Within HSE, C38H32Cl4Si2 (P-1, no. 2) is found to have a computed least direct gap of 4.18 eV and a computed band gap with spin-orbit coupling of 4.09 eV.
Within r²SCAN, Hf2VMo2 (R-3m) (remark: without LO-TO splitting) is found to have a top optical phonon of 218 cm⁻¹.
Within r2SCAN+rVV10, cotunnite-type stannous chloride is found to have a field gradient Vzz (Sn) of -8.09 ×10²¹ V/m² and a field gradient's asymmetry (Sn) of 0.67.
Zr4O (Pm-3m) was studied in r²SCAN, where its bulk modulus equals 131 GPa.